First-principles data

magnesium gallium oxide Mg2GaO4 (space group I4/mmm) by PBEsol => E_form -1.82 eV per atom
Ca-Au-Zn compound CaAu2Zn3 (space group P6/mmm) by r2SCAN => E_form -0.48 eV per atom
sodium gallium telluride NaGaTe2 (space group I4/mcm) by r²SCAN+rVV10 => E_form -0.71 eV per atom
barium strontium titanium fluoride BaSrTiF6 (space group Aea2) by r²SCAN+U => E_form -3.85 eV per atom